First-principles data

Task: estimate the r2SCAN+rVV10 result for TiOS in P2_1/m.
Answer: formation energy -2.35 eV/atom

Q: What does r²SCAN give for Y2RhGeSi in C2/m?
A: The magnetisation is 0.059 T and the spin polarisation at Fermi level is 20 %.

Task: estimate the r²SCAN result for YCrPt6 in P4/mmm.
Answer: states at Fermi level with spin-orbit coupling 1.16 per eV per atom and cohesive energy with spin-orbit coupling 5.43 eV/atom

Task: estimate the r²SCAN result for La2NiPt4Ga3 in P-4m2.
Answer: resistivity times mean free path along worst axis 32.6 ×10⁻¹⁶ Ω m²

Task: estimate the r2SCAN+SOC result for holes in AgAsO3 in C2/m (remark: The undoped crystal's own electrons and holes change the coefficient by 10 μV/K or more up to 10¹⁹ per cm³ at 900 K, and the second set's often at heavier doping and lower temperature too. Those values, of which some even have their sign reversed, hang on the gap, and on giving electrons and holes the same relaxation time. r2SCAN usually makes a gap too narrow. HSE06 gives these bands a gap of 1.97 eV).
Answer: Seebeck coefficient at 900 K (doping 1e+18 per cm³) -4 μV/K, Seebeck coefficient at 900 K (doping 1e+19 per cm³) 530 μV/K, Seebeck coefficient at 900 K (doping 1e+20 per cm³) 360 μV/K and Seebeck coefficient at 900 K (doping 1e+21 per cm³) 171 μV/K

Task: estimate the r2SCAN+U result for rutile NiF2 in P42/mnm.
Answer: rms displacement along one axis at 0 K (Ni) 0.039 Å and rms displacement along one axis at 0 K (F) 0.059 Å

Task: estimate the r²SCAN result for B2NP in Pmc21 (-3.6% biaxial strain in the (100) plane).
Answer: volume 8.2 Å³/atom

Q: What does r2SCAN+rVV10 give for YPSe2S2 in P-1 (T = 600 K)?
A: The median free path (heat carriers) is 15 nm, the median speed (heat carriers) is 1.8 km/s and the median lifetime (heat carriers) is 7.6 ps.